At the r2SCAN meta-GGA level, a (1 0 0)-oriented Ti6AlC4 surface (space group No. 51) shows a surface energy γ of 2.13 J m-2.

According to r2SCAN+rVV10, a neutral molybdenum vacancy in ordered VW0.5Mo0.5Te4 (space group No. 156) (48 atoms per supercell) has a largest on-site spin moment of 1.248 μB.

According to r2SCAN meta-GGA, Cl on O's site next to Y on Al's site in α-Al2O3 (space group R-3c) has a relative energy of the most stable configuration found at 3.22 Å separation (q = +1, closest pair set to zero) of 0.23 eV, a relative energy of the most stable configuration found at 3.43 Å separation (q = +1, closest pair set to zero) of 0.18 eV, a relative energy of the most stable configuration found at 3.56 Å separation (q = +1, closest pair set to zero) of 0.46 eV, a relative energy of the most stable configuration found at 3.86 Å separation (q = +1, closest pair set to zero) of 0.33 eV, a relative energy of the most stable configuration found at 4.16 Å separation (q = +1, closest pair set to zero) of 0.50 eV and a relative energy of the most stable configuration found at 4.33 Å separation (q = +1, closest pair set to zero) of 0.59 eV.

According to r2SCAN meta-GGA, SrMnTh2N5 (space group No. 140) has an E_f of -1.33 eV atom⁻¹.

At the r2SCAN+rVV10 level, Cs4AuI2Br (space group No. 10) shows an energy separation between the two highest valence bands of 0.46 eV.

At the r2SCAN meta-GGA level, BiNF3 (space group C2/c) shows an energy above hull (E_hull) of 104 meV atom⁻¹, a crystal binding energy relative to isolated atoms of 3.93 eV atom⁻¹, a volumetric mass density of 5.45 g/cm^3 and a formation energy with SOC of -1.877 eV atom⁻¹.

According to HSE06 hybrid DFT, a substitutional antimony impurity at the tellurium site in amorphous O66.67Te33.33 (remark: this method failed its lab check; a learned potential made the glass) has a SD of the (+1/0) level above EV over sites of 0.42 eV, a SD of the (0/-1) level above EV over sites of 0.34 eV and a SD of the (+1/-1) level above EV over sites of 0.31 eV.

According to PET-OMat-S (machine-learned potential), Hf6NiGa2 (space group No. 189) (remark: without LO-TO splitting) has a highest Γ-point phonon frequency of 215 cm^-1.

According to r2SCAN meta-GGA, Y2InN (space group No. 194) has a computed Eg of 0.00 eV.

At the r2SCAN+rVV10 level, Ba2PtBi6 (space group No. 164) shows a shear modulus of 7.3 GPa, a Young's modulus (Y) of 20.8 GPa, a Poisson's ratio of 0.43, a volumetric mass density of 9.96 g/cm^3, a bulk modulus (K) of 48.4 GPa and a universal anisotropy index (5G_V/GR + KV/KR − 6) of 2.6.

According to r2SCAN meta-GGA, CrMnFe2 (space group F-43m) has a site-resolved magnetic moment (Cr) of -2.79 μB and a site-resolved magnetic moment (Mn) of 3.19 μB.

According to r2SCAN + spin-orbit coupling, holes in Cs2HgPdCl6 (space group I4/mmm) (remark: The undoped crystal's own electrons and holes change the coefficient by 10 μV/K or more up to 10¹⁸ per cm³ at 900 K, and the second set's often at heavier doping and lower temperature too. Those values hang on the gap, and on giving electrons and holes the same relaxation time. r2SCAN usually makes a gap too narrow. HSE06 gives these bands a gap of 2.15 eV) has a S (300 K, doping 1e+18 cm⁻³) of 588 uV/K, a S (300 K, doping 1e+19 cm⁻³) of 390 uV/K, a S (300 K, doping 1e+20 cm⁻³) of 202 uV/K and a S (300 K, doping 1e+21 cm⁻³) of 81 uV/K.

At the r2SCAN meta-GGA level, Sr3Ni2Ge3 (space group Cmcm) shows a volume-specific absorption cross-section σ_abs/V of a small sphere in H₂O (400–700 nm) of 24 μm²/μm³ and a volume-specific absorption cross-section σ_abs/V of a small sphere in H₂O (700–1350 nm) of 9.0 μm²/μm³.

According to HSE06 hybrid DFT, La2NpO6 (space group C2/m) has a computed direct gap Eg^dir of 2.43 eV.

At the r2SCAN+rVV10 level, a P6_3/mmc Tm(0001)/Ia-3 Y2O3(110) stack shows a closest atomic contact across the interface of 2.11 Å and an interface dipole of 2.44 eV.

At the r2SCAN meta-GGA level, RhAu3Zn4 (space group No. 123) shows a Fermi-level density of states g(EF) in the presence of SOC of 0.24 per eV per atom.

According to HSE06 hybrid DFT, a substitutionally disordered alloy of ZnxFe1−xV2O4 (x = 0.75) (space group No. 88) has a computed Eg of 2.21 eV.

At the r2SCAN+rVV10 level, the 121Sb Mössbauer spectrum of LaSbTe (space group No. 139) shows an isomer shift (IS) at the Sb site relative to InSb of -1.23 mm/s, a Mössbauer quadrupole coupling of antimony of 20.80 mm/s, an EFG tensor eigenvalue Vzz for Sb of -47.4 ×10²¹ V/m² and an asymmetry parameter η of the Sb EFG tensor of 0.20.

At the r2SCAN meta-GGA level, ThPtSi (space group No. 109) shows a Th 6d PDOS at EF (states/eV/Th atom) of 0.99, a Th 5f PDOS at EF (states/eV/Th atom) of 0.26, a Pt 5d PDOS at EF (states/eV/Pt atom) of 0.24 and a Si 3p PDOS at EF (states/eV/Si atom) of 0.40.

According to r2SCAN+rVV10, BaBS3 (space group No. 1) has an energy above hull (E_hull) of 97 meV atom⁻¹, a crystal binding energy relative to isolated atoms of 4.79 eV atom⁻¹ and a volumetric mass density of 3.23 g/cm^3.

At the r2SCAN+rVV10 level, amorphous Se38Te33As29 (remark: a learned potential made the glass; its conductivities tend to be high) shows a Cahill-Pohl minimum thermal conductivity at 300 K of 0.24 W m-1 K-1, a high-temperature k_min from the Cahill model of 0.24 W m-1 K-1, a P-wave velocity VP of 2.10 km s⁻¹ and a transverse acoustic velocity of 1.09 km s⁻¹.

According to r2SCAN meta-GGA, PdCuTe4 (space group No. 10) has a density of states N(E) averaged over approximately EF ± 0.4 eV of 0.507 states/eV per atom.

According to PBEsol+DMFT, Co3Ga2Al2 (space group No. 166) has a highest long-lived on-site d-electron moment in the paramagnetic (PM) phase of 0.214 μB, a largest equal-time local magnetic moment of any d shell of 1.339 μB and a quasiparticle mass enhancement 1/Z of 1.395.

At the r2SCAN meta-GGA level, johachidolite CaAlB3O7 shows an Al 3p electron count per atom (filled states) of 0.7, a centroid of the occupied Al 3p PDOS (E_VBM = 0) of -4.12 eV, a B 2p electron count per atom (filled states) of 1.1, a centroid of the occupied B 2p PDOS (E_VBM = 0) of -5.34 eV, an O 2p electron count per atom (filled states) of 5.0 and a centroid of the occupied O 2p PDOS (E_VBM = 0) of -3.03 eV.